Calculated properties

Crystal  Space group  Case  Method  Remark  Result
HfW2O5  Cmcm  -  r2SCAN+U  -  volume per atom 14 Å^3/atom
GaB4As5  Cm  -  PBEsol  -  volume per atom 15 Å^3/atom
Pt2AgIn2  P4/mbm  -  r2SCAN  -  imaginary dielectric function ε2 (interband only) at 3 eV 9.3; imaginary dielectric function ε2 (interband only) at 5 eV 6.3
Cu3PS4  P-43m  -  HSE06  -  lowest optical-branch frequency at the BZ center (negative for an imaginary mode) 69.70 1/cm
cubic pyrochlore Bi2Ti2O7  -  -  r2SCAN  -  crystal density 7.56 g cm⁻³; ΔE vs. competing phases 56 meV per atom; cohesive energy (E_coh) 5.45 eV per atom
CaMg3In9  C2/m  -  r2SCAN  -  bare plasma frequency ωpl 5.89 eV; root mean square (RMS) electron velocity on the Fermi surface 9.15 ×10⁵ m/s; resistivity–mean free path product (ρλ) 13.7 ×10⁻¹⁶ Ω m²; minimum plasma frequency 5.56 eV; highest plasma frequency ωp in any direction 6.33 eV; best-axis ρλ 12.2 ×10⁻¹⁶ Ω m²
Bi2MgF12  P-1  holes  r2SCAN + spin-orbit coupling  The holes are so heavy that they may hop rather than move in bands, which the calculation assumes  Seebeck coefficient (1e+18 cm⁻³ doping, 300 K) 769 μV K⁻¹; Seebeck coefficient (1e+19 cm⁻³ doping, 300 K) 570 μV K⁻¹; Seebeck coefficient (1e+20 cm⁻³ doping, 300 K) 373 μV K⁻¹; Seebeck coefficient (1e+21 cm⁻³ doping, 300 K) 182 μV K⁻¹
BaSr2Ag2  P21/m  -  r2SCAN  -  Fermi-level density of states 0.70 per eV per atom
FrTiBr3  C2/m  -  r2SCAN+U+rVV10 shifted to the HSE06 gap  -  refractive index extrapolated to infinite wavelength 1.89; electronic contribution to the dielectric constant 3.58; n at 589 nm 1.97; long-wavelength Δn 0.090; birefringence at 589 nm 0.186; direct optical absorption onset E_onset at 1 μm⁻¹ 2.63 eV
Zr5Ga3O  P63/mcm  -  r2SCAN  -  ωp (E ∥ a) 2.1 eV; plasma frequency ωp along c 2.9 eV
Sc6Sb2Te3Se  C2/m  -  HSE06  -  bandgap calculated with spin–orbit coupling (SOC) 0.00 eV
C3H14Cl5N  Cc  -  r2SCAN+rVV10 shifted to the HSE06 gap  -  direct optical absorption onset E_onset at 1 μm⁻¹ 7.30 eV; calculated absorption onset relative to the band gap 0.06 eV; direct optical absorption onset E_onset at 10 μm⁻¹ 7.63 eV; direct contribution to the absorption coefficient at 589 nm 0.00 per μm; photovoltaic efficiency limit of a 0.5 μm film from direct optical transitions 0.0 %
BeZnSi2P4  I-4  silicon monovacancy, Wyck. 2b, frac. coords. 0 0 0.5  r2SCAN with HSE06 band edges  further charges may be stable  charge-state transition level (2+/+) referenced to the VBM 0.43 eV; charge-state transition level (2+/+) under the CBM 1.54 eV; charge-state transition level (+/0) referenced to the VBM 0.68 eV; charge-state transition level (+/0) under the CBM 1.29 eV; charge-state transition level (0/3-) referenced to the VBM 1.94 eV; charge-state transition level (0/3-) under the CBM 0.03 eV
SrPd2Al3  P6/mmm  -  HISS  -  lowest optical-branch frequency at the BZ center (negative for an imaginary mode) 98.72 1/cm
AgW(PO4)2  C2/m  -  r2SCAN+U  -  electron DOS effective mass 4.0 m0; effective density of states in the conduction band at 300 K 2e+20 cm⁻³; energy offset of the next same-spin conduction band 0.09 eV; mh 5.6 m0; density of states effective mass of holes 7.7 m0; valence band effective density of states Nv at 300 K 5.3e+20 cm⁻³
P-3m1 Co2AlSi2(01-11) on a P4mm BaTiO3(100) substrate  -  -  r2SCAN+rVV10  this method failed a lab check: work of separation  ideal work of separation (W_sep) 1.60 J/m²